Simulation summary

## Nb₄Pt₅Ge₅ (I-4)
DFT (r2SCAN) results
energy above hull: 2 meV/atom
cohesive energy: 5.82 eV/atom
density: 10.5 g/cm³
formation energy with spin-orbit coupling: -0.564 eV/atom

## a-HfSiO (atomic ratio Hf:Si:O = 16.7:16.7:66.7), Pb_Hf center, mean of the individual site values
hybrid DFT (HSE06) results
remark: this method missed its lab check; a learned potential made the glass
vertical level above valence band (charge 0 to -1): 4.46 eV
vertical level below conduction band (charge 0 to -1): 1.48 eV
vertical level above valence band (charge -1 to 0): 0.63 eV
vertical level below conduction band (charge -1 to 0): 5.31 eV
vertical level above valence band (charge -1 to -2): 3.38 eV
vertical level below conduction band (charge -1 to -2): 2.56 eV

## Ca₃SiO (Imma)
DFT (r2SCAN) results
remark: has imaginary modes
most imaginary phonon frequency: -15 cm-1
highest phonon frequency: 434 cm-1
highest longitudinal phonon frequency at gamma: 396 cm-1

## BaPtGe₃ (I4mm)
DFT (r2SCAN) results
resistivity at 300 K: 21.0 μΩ cm

## LuNi₄P₂ (P4₂/mnm)
DFT (r2SCAN) results
volume: 12.4 Å³/atom

## CrVO4-type aluminum phosphate
DD-RSH-CAM results
calculated band gap: 10.02 eV
experimental value: AlPO4 (phase not stated): optical gap = 8.1 eV

## Sc2Ni12P7 (P-6)
DFT-PBEsol results
shear modulus: 75 GPa
Young's modulus: 201 GPa

## Ca₂ZnCrN₄ (Pmn2₁)
DFT (r2SCAN) results
mean Bader charge (Ca): 1.51 e
mean Bader charge (Zn): 1.07 e
mean Bader charge (Cr): 1.78 e
mean Bader charge (N): -1.47 e